{"compound": "Mg2BeS3", "space_group": "Cc, #9", "system": "[010], [001] shear strain component = +3%", "method": "r2SCAN meta-GGA", "average distance from each atom to its closest neighbor [angstrom]": 2.232, "shortest S nearest-neighbour distance [angstrom]": 2.118, "distance from S to its farthest first-shell neighbor [angstrom]": 2.190}
{"compound": "YPS4", "space_group": "P-1, #2", "method": "r2SCAN+rVV10", "mean Y on-site force constant [N/m]": 134, "mean P on-site force constant [N/m]": 383, "mean S on-site force constant [N/m]": 156}
{"compound": "CaZn3Al2", "space_group": "Cmcm, #63", "method": "r2SCAN meta-GGA", "Ca 3d projected DOS at the Fermi level (states/eV per Ca atom)": 0.26, "Zn 3d projected DOS at the Fermi level (states/eV per Zn atom)": 0.007, "Al 3p projected DOS at the Fermi level (states/eV per Al atom)": 0.19}
{"compound": "CdPbF6", "space_group": "R-3, #148", "system": "with the lattice vectors of ZnPbF6", "method": "r2SCAN meta-GGA", "total (electronic + ionic) dielectric constant": 8.9}
{"compound": "SrAgW2O8", "space_group": "P-1, #2", "method": "r2SCAN meta-GGA", "critical temperature for antiferromagnetic order [K]": 45, "mean-field ordering temperature [K]": 135, "ΘCW [K]": -143, "magnon energy bandwidth [meV]": 105, "maximum spin-wave velocity [km/s]": 91, "velocity of the slowest spin waves [km/s]": 4.8}
{"compound": "Mg2CrV3O11", "space_group": "P-1, #2", "method": "r2SCAN+U", "volume per atom [Å³/atom]": 12.1}
{"compound": "SrMg2O3", "space_group": "Immm", "method": "HSE06 hybrid DFT", "calculated minimum direct band gap [eV]": 4.98}
{"compound": "silinaite (NaLiSi2O5·2H2O)", "method": "r2SCAN meta-GGA", "frequency of the strongest IR mode [cm⁻¹]": 3612, "band strength A of the most intense IR absorption [km/mol]": 1575, "combined IR intensity of all vibrational modes [km/mol]": 10107, "frequency of the highest polar LO mode [cm⁻¹]": 3644}
{"compound": "Sn3S4", "space_group": "C2/m, #12", "method": "r2SCAN+rVV10", "E_above_hull [meV/atom]": 90, "atomization energy per atom [eV/atom]": 3.68, "mass density [g/cm³]": 4.75, "formation energy with SOC [eV/atom]": -0.424}
{"compound": "(101) BaAg2Sn2 surface", "space_group": "I4/mmm, #139", "method": "r2SCAN meta-GGA", "workfunction [eV]": 2.67}
{"compound": "TeO3", "space_group": "Pnma, #62", "method": "r2SCAN meta-GGA", "44 component of the elastic stiffness tensor in Voigt notation [GPa]": 69.7, "55 component of the elastic stiffness tensor in Voigt notation [GPa]": 246, "66 component of the elastic stiffness tensor in Voigt notation [GPa]": 57.6}
{"compound": "Sn3Se2S2", "space_group": "C2/m, #12", "method": "r2SCAN+rVV10 and r2SCAN", "frequency of the strongest Raman-active phonon [cm⁻¹]": 285, "percentage contribution of the strongest mode to the total integrated Raman intensity": 27, "scattering efficiency of the most intense Raman band [×10⁻⁹ per cm per sr]": 9300, "Raman efficiency (total) [×10⁻⁹ per cm per sr]": 34000, "average electronic contribution to the dielectric constant": 8.33}
{"compound": "YCu3S3", "space_group": "R-3", "system": "at 300 K", "method": "r2SCAN meta-GGA", "phonon thermal conductivity in the a direction inside one 100 nm grain [W/mK]": 1.1, "grain-interior phonon thermal conductivity parallel to b at 100 nm grain size [W/mK]": 1.1, "c-axis κph within one 100 nm crystallite [W/mK]": 0.85}
{"compound": "PbBrI", "space_group": "R-3m", "system": "+2% biaxial strain in the (0001) plane", "method": "HSE06+D3", "a-axis length [angstrom]": 4.630, "c-axis lattice parameter [angstrom]": 40.02, "mass density [g/cm³]": 5.552, "average distance from each atom to its closest neighbor [angstrom]": 3.161, "shortest I nearest-neighbour distance [angstrom]": 3.243, "distance from I to its farthest first-shell neighbor [angstrom]": 3.243}
{"compound": "CuAlTeSe", "space_group": "I212121, #24", "system": "negative charge carriers (e⁻)", "method": "r2SCAN+SOC", "Seebeck coefficient at 600 K and a carrier concentration of 1e+18 cm⁻³ [uV/K]": -369, "Seebeck coefficient at 600 K and a carrier concentration of 1e+19 cm⁻³ [uV/K]": -185, "Seebeck coefficient at 600 K and a carrier concentration of 1e+20 cm⁻³ [uV/K]": -68}
{"compound": "4H-SiC", "space_group": "P63mc", "system": "P on Si's site next to a vacancy of Si", "method": "HSE06 hybrid DFT", "remark": "P_Si–v_Si can rearrange into a lower defect; v_Si can rearrange into a lower defect", "binding energy for EF at midgap (positive means attraction) [eV]": 0.59, "binding energy for neutral pair from neutral constituents (positive means attraction) [eV]": 2.43}